DFT results

| Crystal | Space group | System | Method | Remark | Result |
|---|---|---|---|---|---|
| triclinic SrMn2(P2O7)2 | P-1 | - | r2SCAN+U | - | distance to the next valence band of its spin 0.12 eV |
| orthorhombic FeRu6Al5 | Cmmm | - | r²SCAN | - | mean Bader basin volume (Fe) 10.0 Å³; mean Bader basin volume (Ru) 20.6 Å³; mean Bader basin volume (Al) 4.9 Å³ |
| orthorhombic SrIr2Al5 | Immm | - | r²SCAN | - | elastic constant (C11) 91.5 GPa; elastic constant (C12) 43.2 GPa; elastic constant (C13) 24.0 GPa; elastic constant (C22) 163 GPa; elastic constant (C23) 55.5 GPa; elastic constant (C33) 118 GPa |
| monoclinic K2Pu2VS6 | C2/m | - | r2SCAN+rVV10 | - | calculated whole band gap of the insulating spin 3.04 eV |
| Sr2Mg(BO3)2 | C2/m | electrons | r2SCAN + spin-orbit coupling | - | Seebeck coefficient at 600 K (doping 1e+18 per cm³) -545 μV/K; Seebeck coefficient at 600 K (doping 1e+19 per cm³) -348 μV/K; Seebeck coefficient at 600 K (doping 1e+20 per cm³) -169 μV/K; Seebeck coefficient at 600 K (doping 1e+21 per cm³) -69 μV/K |
| tetragonal ordered Ni3In0.5Al0.5 | P4/mmm | - | r²SCAN | - | net moment 0.22 μB/atom |
| orthorhombic LiVO(PO4)·2H2O | Cmce | - | r2SCAN+U | - | hole mass (along b) 3.2 m_e; hole mass (along a) 3.3 m_e |
| niobium diantimonide (20-1) contact to magnesium iodide (0001) | - | - | r2SCAN+rVV10 with HSE06 band edges | this method failed a lab check: a barrier's change between two metals on one substrate | electron barrier 2.07 eV; hole barrier 2.07 eV |
| K2CaZrSe4 | P2/m | at 300 K | r2SCAN+rVV10 | - | lattice thermal conductivity 2.9 W/(m K); isotopically pure lattice thermal conductivity 2.9 W/(m K); lattice thermal conductivity in 100 nm grains 2.4 W/(m K); lattice thermal diffusivity 2.0 mm²/s; isochoric heat capacity 1.45 MJ/(m³ K); heat capacity weighted anharmonic linewidth percent of frequency 2.2 |
| trigonal PtGaSe3(0001) surface | P-3m1 | - | r2SCAN+rVV10 | - | surface energy 0.15 J/m2 |
| monoclinic CsKH2S2 | Pm | (100) in-plane biaxial strain of -2% | r2SCAN+SOC | - | volume 27.2 Å³/atom |
| L12 Mg3In | - | - | r²SCAN | - | shear modulus 24 GPa; Young's modulus 60 GPa |
| ZnBeSe2 | I-42d | - | r2SCAN+rVV10 | - | energy of formation -0.88 eV/atom |
| glassy O66.67Zr33.33 | - | interstitial Cl atom (Cl_i), mean across sites | HSE | this method missed its lab check; a learned potential made the glass; only 2 of 6 sites gave a value | vertical level below conduction band (charge 0 to +1) 5.32 eV; vertical level above valence band (charge -1 to 0) 0.23 eV; vertical level below conduction band (charge -1 to 0) 5.02 eV |
| LaInO3 | P63/mmc | +1.2% biaxial strain in the (0001) plane | M06 | - | calculated smallest direct gap 4.251 eV |
| CaRuAl4Si2 | P4/mmm | - | r²SCAN | - | reflectance (450 nm) 46 %; reflectance (550 nm) 48 %; reflectance (633 nm) 51 %; reflectance (650 nm) 52 % |
| monoclinic La4BiSbTe2 | P2/m | - | r2SCAN+rVV10 | - | energy of formation -1.66 eV/atom |
| Ti8Si5C | I-4 | - | HSE | - | volume 14.5 Å³/atom |
| tetragonal Ba2Sc2P2O | I4/mmm | - | r2SCAN+rVV10 | - | net moment 0.10 μB/atom |
| trigonal Sn3SeTe2 | P-3m1 | +0.5% axial strain in the [0001] direction | LAK | - | energy relative to the unstrained cell 0.117 meV/atom; uniaxial stress, positive in tension 0.235 GPa |
| hexagonal Ca2Rh12Ge7 | P-6 | - | r²SCAN | - | net moment 0.00 μB/atom |
| tetragonal Rb2PdH4 | P42/mnm | - | r²SCAN | - | hole self-trapping energy 0.72 eV; depth of the self-trapped hole's level 2.20 eV |
| tetragonal Ba2Ca2BiPO | I4mm | - | r2SCAN and r2SCAN+rVV10 | - | electronic permittivity 8.16; ionic permittivity 13.4; refractive index 2.86; birefringence 0.327; reflectance below the gap 0.232; electronic polarisability 33.3 Å³ per formula unit |
| rhombohedral BiIrS2 | R-3m | - | r²SCAN | - | electrons per atom (filled shells, Bi 6s) 1.9; band centre from the Fermi level (filled shells, Bi 6s) -10.88 eV; electrons per atom (filled shells, Bi 6p) 2.8; band centre from the Fermi level (filled shells, Bi 6p) -2.87 eV; electrons per atom (filled shells, Ir 5d) 7.6; band centre from the Fermi level (filled shells, Ir 5d) -3.01 eV |
| monoclinic Sr2Ru3O8(31-1) surface | C2/m | O termination above O and Ru | r²SCAN | - | surface energy 0.93 J/m2 |
| monoclinic CsK2YbCr2O8 | Cm | - | HSE | - | sizes of the largest moments within atomic spheres (Yb) 0.98 μB; sizes of the largest moments within atomic spheres (Cr) 0.75 μB |
| cubic Cs2CeI6 | Fm-3m | - | r2SCAN+rVV10 | - | calculated band gap 0.92 eV |
| trigonal YMn2O6 | P-31m | - | r2SCAN+U | - | volume 11.3 Å³/atom |
| cubic SiAs4Se8 | F-43m | Se interstitial (Se_i), at the chemical potential limit most favorable to the defect | r2SCAN+rVV10 with HSE06 band edges | - | formation energy with Fermi level at valence band top (charge +4) 1.04 eV; formation energy with Fermi level at valence band top (charge +3) 1.01 eV; formation energy with Fermi level at valence band top (charge +2) 0.83 eV; formation energy with Fermi level at valence band top (charge +1) 1.47 eV; formation energy with Fermi level at valence band top (charge 0) 1.67 eV; formation energy with Fermi level at valence band top (charge -2) 3.78 eV |
| erbium antimonide (100) deposited on gold(100) | - | - | r2SCAN+rVV10 | - | work of separation 1.83 J/m²; shortest distance across 2.65 Å; contact potential -1.01 eV |
| monoclinic K2BaZn2Se4 | C2/m | - | r2SCAN+rVV10 | - | field gradient Vzz (K) 1.12 ×10²¹ V/m²; field gradient's asymmetry (K) 0.22; quadrupole coupling size (K) 1.63 MHz; highest NQR line (K) 0.821 MHz; field gradient Vzz (Ba) 11.1 ×10²¹ V/m²; field gradient's asymmetry (Ba) 0.87 |
| orthorhombic Y2TeSe2 | Immm | - | HSE06+D3 | - | calculated least direct gap 2.45 eV; calculated band gap with spin-orbit coupling 1.76 eV; density 5.10 g/cm³; energy above competing phases 80 meV/atom |